DFT results

| Crystal | Space group | Functional | Result | experiment |
|---|---|---|---|---|
| UOBr3 | #12 | r²SCAN+rVV10 | formation energy -2.03 eV/atom | UOBr3 (phase not stated): formation enthalpy -954 kJ/mol (298.15 K, solution experiments) |
| K2Ga3 | #139 | DFT (r2SCAN) | energy above hull 0.0 meV/atom; cohesive energy 2.27 eV/atom; density 3.49 g/cm³ | - |